Calculated properties

## tetragonal CsRb₂TcO₄ (space group I-4, No. 82)
DFT-HSE06 results
unit cell volume (16 atoms): 369.2 Å³
volume per atom: 23.07 Å³

## Ta3Mo5C4N4 (space group Pmm2)
DFT-r2SCAN results
cell volume: 167.7 Å³
number of formula units Z: 1

## tetragonal Mg₄IrMn (space group I422, No. 97)
DFT-PBEsol results
unit cell volume (Z = 2): 224.0 Å³

## orthorhombic Cd₂ZnTe₂Se (space group Cmc2₁, No. 36)
r²SCAN+rVV10 results
unit cell volume: 721.9 Å³
number of formula units Z: 4
volume per atom: 30.08 Å³

## orthorhombic TiNiAl₂ (space group Cmcm, No. 63)
DFT (LDA) results
unit cell volume (Z = 4): 220.7 Å³

## trigonal NbMo₃S₂Se₆ (space group P3m1, No. 156)
rev-vdW-DF2 results
cell volume (12 atoms): 241.5 Å³
volume per atom: 20.12 Å³

## tetragonal Zr₂WMo (space group P4mm, No. 99)
PET-OMat-S (machine-learned potential) results
unit cell volume: 76.63 Å³
number of formula units Z: 1

## orthorhombic NbMo₂ (space group Cmcm, No. 63)
OFR2 results
cell volume: 193.4 Å³
number of atoms in the cell: 12

## orthorhombic titanium disilicide (space group Immm, No. 71)
DFT-PBE results
unit-cell volume: 85.18 Å³
number of formula units Z: 2

## Re2TeSe3 (space group P-1)
r²SCAN+rVV10 results
volume of the conventional unit cell: 270.0 Å³
number of formula units Z: 2

## CsAg5Te3 (space group P42/mnm)
r²SCAN-L results
unit-cell volume (36 atoms): 1021 Å³

## orthorhombic Ta₃Hf₄ZrSi₈ (space group Pmm2, No. 25)
r²SCAN+D3(BJ) results
unit cell volume: 268.1 Å³
number of formula units Z: 1
volume per atom: 16.75 Å³

## tetragonal VCoGe₂ (space group P4/nmm, No. 129)
DFT (LDA) results
unit-cell volume (Z = 2): 104.3 Å³

## tetragonal Cd₂HgSTe₂ (space group I-4m2, No. 119)
DFT-PBEsol results
conventional cell volume (Z = 2): 371.5 Å³

## monoclinic HSnPO₃ (space group Cc, No. 9)
r²SCAN+rVV10 results
volume of the unit cell: 330.3 Å³
number of atoms in the cell: 24

## Si3GeO8 (space group Immm)
PET-OMat-S (machine-learned potential) results
volume of the unit cell (24 atoms): 203.0 Å³
volume per atom: 8.459 Å³

## hexagonal uranium dialuminide (space group P6₃/mmc, No. 194)
DFT-r2SCAN results
cell volume (Z = 4): 234.2 Å³

## rhombohedral Ba₄Zn₂In (space group R-3m, No. 166)
r²SCAN+SOC results
unit-cell volume (hexagonal axes): 847.2 Å³
number of atoms in the cell: 21

## tetragonal CeMn₄Al₈ (space group I4/mmm, No. 139)
DFT-r2SCAN results
unit cell volume: 410.8 Å³
number of formula units Z: 2

## orthorhombic Li₃LaO (space group Cmcm, No. 63)
DFT-r2SCAN results
cell volume V: 457.6 Å³
number of formula units Z: 4

## monoclinic ordered Cd₀.₅Zn₀.₅O (space group C2/m, No. 12)
PBEsol+D3 results
unit cell volume (8 atoms): 88.93 Å³

## brezinaite (Cr₃S₄) (space group C2/m, No. 12)
DFT-r2SCAN results
volume of the conventional unit cell (14 atoms): 234.1 Å³
volume per atom: 16.72 Å³

## trigonal SrMgSbH (space group P3m1, No. 156)
DFT-r2SCAN results
cell volume V (4 atoms): 94.75 Å³

## SnSi5C6 (space group P3m1)
DFT-PBEsol results
unit-cell volume: 134.5 Å³
number of atoms in the cell: 12